Simulation summary

r2SCAN+rVV10 gives rock-salt CsCl (space group Fm-3m) a conduction-band density-of-states effective mass of 0.41 m_0, a conduction band effective density of states Nc at room temperature of 6.7e+18 per cm³, an energy separation between the two lowest conduction bands of 1.87 eV, a hole effective mass of 2.6 m_0, a mdh* of 23 m_0 and a Nv at room temperature of 2.8e+21 per cm³.
r2SCAN+rVV10 predicts that Ti2SbSe2 (space group R-3m) has a shear modulus G of 21.4 GPa, a modulus of elasticity of 54.8 GPa, a Poisson coefficient of 0.28, a ρ of 5.59 g cm⁻³, a bulk modulus B of 40.6 GPa and a universal anisotropy of 1.0.